DFT results

| Formula | Symmetry | Case | Functional | Remark | Formation energy with Fermi level in mid gap [eV] |
|---|---|---|---|---|---|
| YMo2SbO9 | C2/c | point defect Zr_Y, Wyckoff position 4e (0, 0.67, 0.25), at the chemical potential limit most favorable to the defect | r²SCAN with HSE06 band edges | further charges may be stable | 0.17 |
| Cu3Ga3Te4Se2 | C2 | point defect Va_Te, 4c position, (x, y, z) = (0.17, 0.26, 0.17), growth chemical potentials minimizing the defect's E_form | r²SCAN+rVV10 with HSE06 band edges | further charges may be stable | 2.19 |
| TaPtGa | F-43m | Pt vacancy, in the growth that favours it most | r²SCAN with HSE06 band edges | further charges may be stable | 3.40 |
| Cd4Se3S | Pmn2_1 | point defect Fe_Cd, 2a site (0, 0.83, 0.48), most favorable growth conditions for the defect | r²SCAN+rVV10 with HSE06 band edges | - | 0.41 |
| Ag3PS4 | Pmn21 | Ni on Ag's site, site 4b at 0.22 0.3 0.45, in the growth that favours it most | r²SCAN with HSE06 band edges | - | 0.85 |
| Li5La5Si4N12 | P-4b2 | Mg on Li's site, site 2c at 0 0.5 0, in the growth that favours it most | r²SCAN with HSE06 band edges | further charges may be stable | -0.58 |
| Sr2BN2F | Pnma | point defect La_Sr, 4c position, (x, y, z) = (0.03, 0.25, 0.16), growth chemical potentials minimizing the defect's E_form | r²SCAN with HSE06 band edges | - | -0.35 |
| Cu2HgSiTe2S2 | C2 | Te vacancy, in the growth that favours it most | r²SCAN with HSE06 band edges | - | 1.04 |
| Cu2SiSeS2 | Imm2 | point defect F_S, optimal growth conditions for forming the defect | r²SCAN with HSE06 band edges | further charges may be stable | 1.53 |
| Pb3O4 | P42/mbc | Pb vacancy, site 8h at 0.15 0.16 0, in equilibrium with the phases into which the crystal would decompose | r²SCAN with HSE06 band edges | - | 2.78 |
| MgHgZn2S4 | I-42m | point defect Al_Zn, optimal growth conditions for forming the defect | r²SCAN with HSE06 band edges | - | -0.09 |
| inverse spinel zinc orthostannate | Imma | point defect N_O, Wyckoff 8i, x = 0.23, y = 0.25, z = 0.0, growth conditions giving the defect its lowest formation energy | r²SCAN with HSE06 band edges | - | 2.79 |
| orthorhombic germanium disulfide | - | point defect Va_S, 16b site (0.06, 0.37, 0.82), under growth conditions most favorable to the defect | r²SCAN+rVV10 with HSE06 band edges | - | 0.95 |
| In4Se3 | Pnnm | Sb on Se's site, site 4g at 0.35 0.1 0, in the growth that favours it most | r²SCAN+rVV10 with HSE06 band edges | - | 0.65 |
| RhSbSe | P2_13 | point defect H_i, optimal growth conditions for forming the defect | r²SCAN with HSE06 band edges | - | 1.29 |
| Ca2BiF | P2_1/c | point defect Bi_F, optimal growth conditions for forming the defect | r²SCAN+rVV10 with HSE06 band edges | - | 2.25 |